Calculated properties

r²SCAN gives AlGaMgS2SeTe (P1, #1) a lowest optical phonon at the zone centre (negative if imaginary) of 74.96 cm⁻¹, a mean electronic relative permittivity of 5.368 and a long-wavelength refractive index (mean over directions) of 2.317.
GGA-PBEsol predicts that Cd4MgS2Se3 (R3m, #160) (-3% axial strain in the [0001] direction) has a lowest optical phonon at the zone centre (negative if imaginary) of 24.44 cm⁻¹.
GGA-PBEsol gives KRuO3 (P21/m) (remark: doubtful) a lowest optical phonon at the zone centre (negative if imaginary) of 64.86 cm⁻¹.
SevenNet-0 (machine-learned potential) predicts that Co2IrLu3 (P-3m1, #164) has a lowest optical phonon at the zone centre (negative if imaginary) of -25.51 cm⁻¹.
r²SCAN gives BrCl2Cs2Cu2I (Amm2, #38) (+4.5% axial strain in the [001] direction) a lowest optical phonon at the zone centre (negative if imaginary) of 35.60 cm⁻¹.
GGA-PBEsol predicts that InLuScZn (I4/mmm, #139) has a lowest optical phonon at the zone centre (negative if imaginary) of 72.35 cm⁻¹.
PET-OMat-S (machine-learned potential) gives Au5Y (P-62m, #189) a lowest optical phonon at the zone centre (negative if imaginary) of 34.40 cm⁻¹.
SevenNet-l3i5 (machine-learned potential) gives Al2InIr2NiTi3 (Amm2, #38) a lowest optical phonon at the zone centre (negative if imaginary) of 64.55 cm⁻¹.